[r²SCAN] cubic Rb2PaWO6 in Fm-3m: magnitude of ms(Pa) with SOC = 0.16 μB, magnitude of ms(W) with SOC = 0.34 μB, total spin moment (SOC included) = 0.92 μB per formula unit
[r²SCAN] tetragonal Hf2VAuC in P4/mmm: magnitude of ms(V) with SOC = 1.21 μB
[r²SCAN] monoclinic CrCmOTe2 in C2/m: magnitude of the Cm spin magnetic moment with spin-orbit coupling = 6.21 μB
[r²SCAN] orthorhombic YbCoH4 in Cmcm: magnitude of ms(Yb) with SOC = 0.25 μB, magnitude of ms(Co) with SOC = 1.07 μB, total spin moment (SOC included) = 1.11 μB per formula unit
[r²SCAN+U] orthorhombic K2PbNiF6 in Pmmn: magnitude of ms(Ni) with SOC = 1.74 μB
[r²SCAN] tetragonal Ti4NbPt5 in P4/mmm: magnitude of ms(Ti) with SOC = 0.62 μB
[r²SCAN] hexagonal Mg2Ni3Ir in P6_3/mmc: magnitude of ms(Ni) with SOC = 0.44 μB, magnitude of ms(Ir) with SOC = 0.26 μB, total spin moment (SOC included) = 1.43 μB per formula unit
[r²SCAN] CsPuIrO6 in C2/m: magnitude of ms(O) with SOC = 0.07 μB, total spin moment (SOC included) = 2.01 μB per formula unit
[r²SCAN] tetragonal HfV2 in I4/mmm: magnitude of ms(V) with SOC = 1.97 μB
[r²SCAN] tetragonal MnCo2AuN in P4/mmm: magnitude of ms(Mn) with SOC = 3.20 μB, magnitude of ms(Co) with SOC = 1.62 μB, total spin moment (SOC included) = 6.91 μB per formula unit
[r²SCAN] Ba2CaIr3O12 in C2/m: magnitude of ms(Ir) with SOC = 0.52 μB, total spin moment (SOC included) = 4.70 μB per formula unit
[r²SCAN+rVV10] orthorhombic Ba2InTiTe5 in Cmc2_1: magnitude of ms(Ti) with SOC = 0.96 μB
[r²SCAN+rVV10] orthorhombic Yb(OH)2Cl in Pnma: magnitude of ms(Yb) with SOC = 0.86 μB
[r²SCAN+rVV10] RbCuICl6 in C2: magnitude of ms(Cu) with SOC = 0.55 μB
[r²SCAN+U+rVV10] monoclinic Cs2InVI6 in C2/m: magnitude of ms(V) with SOC = 2.14 μB
[r²SCAN+U] SrMoSbO6 in P-31c: magnitude of ms(Mo) with SOC = 0.56 μB